Simulation summary

crystal, space group, system, theory, remark, result
CrFeCoSi, F-43m, -, MACE-MPA-0 (machine-learned potential), -, lowest optical-branch frequency at the BZ center (negative for an imaginary mode) 182.5 1/cm
SrCuSbOSe2, P2_1/m, "point defect La_{Sr}, in the growth environment that most promotes this defect", r²SCAN with HSE06 band edges, -, "E_f(q = +1, EF = E_VBM) -0.29 eV; E_f(q = 0, EF = E_VBM) 1.56 eV; E_f(q = -1, EF = E_VBM) 2.73 eV"
Zn2Cr3O8, P-1, -, r²SCAN+U, -, electron m* at 18° relative to [1−10] 2.4 m₀; effective electron mass at 15° to the c direction 3.1 m₀; electron m* at 14° relative to [11−1] 13 m₀
BaNi2P2, I4/mmm, -, r2SCAN meta-GGA, -, worst-axis resistivity scaling figure of merit ρ0 × λ 27.1 ×10⁻¹⁶ Ω m²
Mg2HfTa3N6, C2/m, -, r2SCAN meta-GGA, -, unscreened Drude plasma energy 3.84 eV; smallest eigenvalue of the unscreened plasma frequency tensor 2.68 eV; lowest plasmon excitation energy 22.90 eV; −ε′/ε″ (633 nm) 0.37; solar absorptance at zero transmittance 49 %
amorphous Al49Si32P19 oxide, -, -, r²SCAN+rVV10, a learned potential made the glass, density ρ 2.547 g/cm^3; Young's modulus 85.267 GPa; average cation coordination number 4.151; avg. bond length 1.686 angstrom; formation energy -2.950 eV/atom
Zr3Pd2PtGa3, P-6, -, r2SCAN meta-GGA, -, cell volume per atom 17.4 Å³ per atom
Ti5Co, Cmcm, "(010)-oriented surface, nonmagnetic calculation", r2SCAN meta-GGA, -, E_surf 2.04 J/m2
wurtzite MgSe, P63mc, "-4.5% biaxial strain in the (10-10) plane, other dimensions held", PET-OMat-S (machine-learned potential), without LO-TO splitting, highest-frequency Γ mode without LO–TO splitting 315 1/cm
dolomite CaMg(CO3)2, R-3, -, HSE06 hybrid DFT, -, calculated electronic band gap 7.21 eV
MnCuGa, P6_3/mmc, (10-13)-oriented surface, r2SCAN meta-GGA, -, E_surf 1.39 J/m2
Lu6MoSb2, P-62m, -, r²SCAN+rVV10, -, calculated electronic band gap 0.00 eV
B1 ZrC, -, -, "phonons alone in PBEsol, at 300 K", -, electron mean free path λ (300 K) 22.2 nm
CuAuGa2Te4, I-4, -, r²SCAN+rVV10, -, Bader partial charge averaged over Cu sites 0.22 e; Bader partial charge averaged over Au sites -0.27 e; Bader partial charge averaged over Ga sites 0.68 e; Bader partial charge averaged over Te sites -0.33 e
MnIr5Zn2B2, P4/mbm, -, r2SCAN meta-GGA, -, shortest Ir–B bond length 2.14 angstrom; shortest Mn–Ir bond length 2.56 angstrom; shortest Zn–B bond length 2.62 angstrom
HgFe2Br8, C2/m, -, r²SCAN+U+rVV10, -, electron effective mass for density of states calculations 8.5 m₀; CB effective density of states at 300 K 6.2e+20 cm⁻³; energy separation to the next conduction band of the same spin 0.11 eV; effective mass (holes) 3.4 m₀; density of states effective mass of holes 3.0 m₀; effective density of states in the valence band at 300 K 1.3e+20 cm⁻³
CdInGaSe2Te2, C2, -, HISS, -, calculated minimum direct band gap 2.072 eV
Cs3HF2, I4/mmm, -, HSE06 hybrid DFT, -, calculated electronic band gap 4.01 eV
Ca2ZnF6, P-3m1, -, AFQMC, -, E_coh 4.646 eV/atom
PaN(100)/TiSi2(010) (Fddd) interface, -, -, r²SCAN+rVV10, -, interfacial work of separation 2.55 J/m2; shortest interatomic distance across the interface 1.88 angstrom; contact potential difference (CPD) -1.65 eV
In2SnBr6, R3, -, HSE06+D3, -, cell volume per atom 32.0 Å³ per atom
Cr3Si-type Mo3Pt, -, temperature: 600 K, r2SCAN meta-GGA, -, median MFP of heat-carrying phonons 11 nm; median group velocity vg of the heat carriers 2.3 km/s; median relaxation time τ of the heat carriers 4.7 ps
ordered InAs0.75P0.25, Pmm2, holes in the valence band, HSE06 + spin-orbit coupling, -, peak relaxation-time-normalized power factor at 300 K with S at least 100 μV K⁻¹ in absolute value 6.2 ×10¹⁰ W/(m K² s); peak relaxation-time-normalized power factor at 600 K with S at least 100 μV K⁻¹ in absolute value 26 ×10¹⁰ W/(m K² s)
Ca2Au2Pb, P4/mbm, -, r2SCAN meta-GGA, -, Ca 3d PDOS at EF (states/eV/Ca atom) 0.28; Au 5d PDOS at EF (states/eV/Au atom) 0.039; Pb 6s PDOS at EF (states/eV/Pb atom) 0.036; Pb 6p PDOS at EF (states/eV/Pb atom) 0.56